HSE06 run on BN (F-43m), C on B's site next to S on N's site (remark: C_B–S_N can rearrange into a lower defect) finished: net spin moment (charge +2) = 0 μB, net spin moment (charge +1) = 1 μB
r2SCAN run on SrMg2MoN4 (Pmn21) (remark: signs depend on the cell's orientation) finished: piezoelectric stress coefficient (e15) = 0.08 C/m², piezoelectric stress coefficient (e24) = 0.57 C/m², piezoelectric stress coefficient (e31) = 0.39 C/m², piezoelectric stress coefficient (e32) = 0.19 C/m², piezoelectric stress coefficient (e33) = -0.76 C/m²
r²SCAN+rVV10 and r²SCAN run on CuAlSnSe4 (I-4) finished: strongest Raman line = 182 cm-1, strongest Raman line percent of area = 39, strongest Raman line efficiency = 17000 ×10⁻⁹ per cm per sr, total Raman efficiency = 44000 ×10⁻⁹ per cm per sr, mean electronic permittivity = 8.24
r2SCAN run on Ta4Fe5Ge (P4/mmm) finished: density = 12.61 g/cm³, mean distance to the nearest neighbour = 2.626 Å, lattice constant a = 3.100 Å, lattice constant c = 14.74 Å, mean distance from the Ta site to its 8 nearest neighbours = 2.665 Å
r²SCAN+rVV10 run on Tl2Mg(CO3)2 (R-3) finished: energy above hull = 4 meV/atom, cohesive energy = 5.25 eV/atom, density = 5.85 g/cm³, formation energy with spin-orbit coupling = -1.673 eV/atom
r²SCAN+rVV10 run on Sr2TeI2 (P-3m1), at 300 K finished: lattice thermal conductivity within one 100 nm grain (a) = 1.9 W/(m K), lattice thermal conductivity within one 100 nm grain (b) = 1.9 W/(m K), lattice thermal conductivity within one 100 nm grain (c) = 0.47 W/(m K)
HSE06 run on Cs2SnF2Br2Cl2 (Fmmm), constrained to the Cs2GeF2Br2Cl2 lattice finished: mean distance to the nearest neighbour = 2.591 Å, mean distance from the Sn site to its 2 nearest neighbours = 1.983 Å
r2SCAN run on BaCu2 (I41/amd) finished: elastic constant (C11) = 66.6 GPa, elastic constant (C12) = 29.4 GPa, elastic constant (C13) = 31.7 GPa, elastic constant (C33) = 68.5 GPa, elastic constant (C44) = 19.9 GPa, elastic constant (C66) = 21.0 GPa
r2SCAN run on Ca2RhIrZn (Imm2) finished: field gradient Vzz (Ca) = -3.12 ×10²¹ V/m², field gradient's asymmetry (Ca) = 0.80, quadrupole coupling size (Ca) = 3.08 MHz, highest NQR line (Ca) = 0.615 MHz, field gradient's asymmetry (Rh) = 1
r2SCAN run on MgMnCu4Ga2 (P4/mmm) (remark: metallic, and in good metals electrons carry most of the heat) finished: bulk over shear modulus = 2.80, longitudinal sound speed = 4.77 km/s, transverse sound speed = 2.35 km/s, mean sound speed = 2.64 km/s, Debye temperature = 331 K, minimum lattice thermal conductivity = 0.93 W/(m K)
r2SCAN run on cementite-type Cr3C, (001) surface, 11.2 Å thin film finished: work function = 4.6 eV
r²SCAN+rVV10 run on KNaHfCl6 (P-31c) finished: mean electron mass = 13.00 electron masses
r2SCAN run on Rh5AgGa4 (P4/mmm) finished: bulk modulus = 192 GPa
PET-MAD-S 1.6 (machine-learned potential) run on Li2PbF6 (lithium hexafluoroplumbate) (R3) finished: bulk modulus = 32 GPa
r2SCAN run on Li3NbO4 (I4/mmm) finished: elastic constant (C11) = 363 GPa, elastic constant (C12) = 90.2 GPa, elastic constant (C13) = 51.2 GPa, elastic constant (C33) = 118 GPa, elastic constant (C44) = 106 GPa, elastic constant (C66) = 118 GPa
r2SCAN run on CaCoN3 (C2/m) finished: largest spin moment within a sphere = 1.19 μB
PBEsol run on Pd7Tl (Fm-3m), constrained to the Pd7Al lattice finished: density of states within about 0.2 eV of the Fermi level = 1.305 states/eV per atom
r²SCAN+rVV10 with HSE06 band edges run on ordered Mg0.5Cd0.5Te (Cm), V_Mg defect, 2a site at (0.25, 0, 0.75) (remark: further charges may be stable) finished: emission width at 300 K (electron capture at charge -1) = 0.31 eV
PET-MAD-S 1.6 (machine-learned potential) run on MoPb3S6Se2 (C2/m) finished: shear modulus (Hill average) = 16.59 GPa, Young's modulus (Hill average) = 41.54 GPa, Poisson's ratio (Hill average) = 0.252, longitudinal speed of sound in a polycrystal = 3.019 km/s, transverse speed of sound in a polycrystal = 1.738 km/s, elastic Debye temperature = 191.7 K
r2SCAN run on CeRuB2 (Pnma) finished: states at the Fermi level per eV per atom of its element (Ce 5d) = 0.13, states at the Fermi level per eV per atom of its element (Ce 4f) = 0.41, states at the Fermi level per eV per atom of its element (Ru 4d) = 0.20, states at the Fermi level per eV per atom of its element (B 2p) = 0.033
r²SCAN+rVV10 run on C16H9BCl4F2N2O (P-1) finished: energy above hull = 298 meV/atom, cohesive energy = 5.18 eV/atom, density = 1.72 g/cm³
r2SCAN run on Mg3Zn2As4 (C2/m) finished: states at the Fermi level = 0.16 per eV per atom
HSE06 run on Sc4SiGeO10 (I-4m2), +1.5% shear strain between [110] and [001] finished: calculated band gap = 4.6 eV
r2SCAN run on ordered LaSn2.5Ge0.5 (I4mm) finished: mean Bader charge (La) = 1.37 e, mean Bader charge (Sn) = -0.41 e, mean Bader charge (Ge) = -0.67 e